Computed values

compound & symmetry & functional & result \\
\hline
Y2ScNiCu2Al3 & Amm2 & HSE06 hybrid DFT & conventional cell volume (Z = 2) 327.6 Å³ \\
Mg$_{3}$Rh$_{3}$Si$_{8}$ & F$\bar{4}$3m & r2SCAN meta-GGA & conventional cell volume 1802 Å³; number of formula units Z 8 \\
Ag$_{3}$LiO$_{2}$ & R$\bar{3}$m & DFT (PBEsol) & unit cell volume (hexagonal axes, Z = 3) 289.3 Å³ \\
Cs2CaO2 & Ibam & r2SCAN meta-GGA & unit-cell volume 493.2 Å³; number of atoms in the cell 20 \\
Hf2Mo2N & P4/mmm & r2SCAN meta-GGA & unit-cell volume (Z = 3) 226.3 Å³ \\
molybdenum & - & r2SCAN meta-GGA & volume of the unit cell (2 atoms) 31.29 Å³ \\
PtS$_{2}$Se$_{2}$Sn & P2/m & optB88-vdW & unit cell volume (Z = 1) 139.8 Å³ \\
La2Cd17 & R-3m & r2SCAN meta-GGA & volume of the unit cell (hexagonal axes) 1299 Å³; number of atoms in the cell 57; volume per atom 22.79 Å³ \\
CNNaO & R3m & vdW-DF2 & conventional cell volume (hexagonal axes, Z = 3) 170.7 Å³ \\
B4PAs2Sb & Pmm2 & PBEsol+D3(BJ) & unit cell volume (Z = 1) 109.6 Å³ \\
Pd$_{2}$S & P6$_{3}$/mmc & PET-MAD-S 1.6 (machine-learned potential) & volume of the conventional unit cell (Z = 2) 95.48 Å³ \\
CdGe$_{2}$I$_{6}$ & C2/m & DFT-LDA & cell volume V 599.5 Å³; number of formula units Z 2 \\